## RhCuZn$_2$ (I4/mmm)
r2SCAN results
interband ε2 (0.5 eV): 28
interband ε2 (0.75 eV): 28
interband ε2 (1 eV): 22
interband ε2 (1.25 eV): 16
interband ε2 (1.5 eV): 15
interband ε2 (2 eV): 12

## CrNi2B4 (Immm)
r2SCAN results
elastic constant (C44): 149 GPa
elastic constant (C55): 149 GPa
elastic constant (C66): 139 GPa

## Li$_4$CrAsO$_6$ (C2)
r2SCAN+U results
calculated least direct gap: 3.63 eV

## cubic Laves phase PrPt$_2$
rVV10 results
lattice constant a: 7.919 Å
observed: a = 7.709 Å